Simulation summary

BiFe(BO3)2 (R-3, no. 148), at 600 K by r²SCAN+U -> phonon frequency below which 50% of the heat is carried 59 cm-1, phonon frequency below which 90% of the heat is carried 263 cm-1
spinel zinc cobaltite, at 300 K by r²SCAN+U -> phonon frequency below which 50% of the heat is carried 96 cm-1, phonon frequency below which 90% of the heat is carried 264 cm-1
LiSr3Be3(BO3)3F4 (R3m), at 600 K by DFT (r2SCAN) -> phonon frequency below which 50% of the heat is carried 63 cm-1, phonon frequency below which 90% of the heat is carried 527 cm-1
Sr3YbRhO6 (R-3c, no. 167), at 300 K by DFT (r2SCAN) -> phonon frequency below which 50% of the heat is carried 65 cm-1, phonon frequency below which 90% of the heat is carried 158 cm-1
MnSi(BO3)2 (R-3, no. 148), at 600 K by r²SCAN+U -> phonon frequency below which 50% of the heat is carried 123 cm-1, phonon frequency below which 90% of the heat is carried 467 cm-1
chalcopyrite copper aluminium disulphide (I-42d, no. 122), at 600 K by DFT (r2SCAN) -> phonon frequency below which 50% of the heat is carried 33 cm-1, phonon frequency below which 90% of the heat is carried 70 cm-1
LaScGe2O7 (C2, no. 5), at 600 K by DFT (r2SCAN) -> phonon frequency below which 50% of the heat is carried 64 cm-1, phonon frequency below which 90% of the heat is carried 320 cm-1
SrSiO3 (P-1), at 600 K by DFT (r2SCAN) -> phonon frequency below which 50% of the heat is carried 46 cm-1, phonon frequency below which 90% of the heat is carried 181 cm-1
Na6O(SO4)2 (Fm-3m, no. 225), at 300 K by DFT (r2SCAN) -> phonon frequency below which 50% of the heat is carried 73 cm-1, phonon frequency below which 90% of the heat is carried 152 cm-1
Sr2CuO2Br2 (I4/mmm, no. 139), at 300 K by r²SCAN+rVV10 -> phonon frequency below which 50% of the heat is carried 68 cm-1, phonon frequency below which 90% of the heat is carried 213 cm-1
AlSe (P63/mmc), at 600 K by r²SCAN+rVV10 -> phonon frequency below which 50% of the heat is carried 69 cm-1, phonon frequency below which 90% of the heat is carried 113 cm-1
Ba2SrSi6O12N2 (P-3, no. 147), at 300 K by DFT (r2SCAN) -> phonon frequency below which 50% of the heat is carried 59 cm-1, phonon frequency below which 90% of the heat is carried 460 cm-1
Ca5SnTe6 (C2/m, no. 12), at 300 K by r²SCAN+rVV10 -> phonon frequency below which 50% of the heat is carried 39 cm-1, phonon frequency below which 90% of the heat is carried 73 cm-1
CZSiS (Pc, no. 7), at 600 K by DFT (r2SCAN) -> phonon frequency below which 50% of the heat is carried 42 cm-1, phonon frequency below which 90% of the heat is carried 62 cm-1
Sr3ScIrO6 (R-3c), at 300 K by DFT (r2SCAN) -> phonon frequency below which 50% of the heat is carried 77 cm-1, phonon frequency below which 90% of the heat is carried 216 cm-1
SrMnTeO6 (P312), at 300 K by r²SCAN+U -> phonon frequency below which 50% of the heat is carried 78 cm-1, phonon frequency below which 90% of the heat is carried 210 cm-1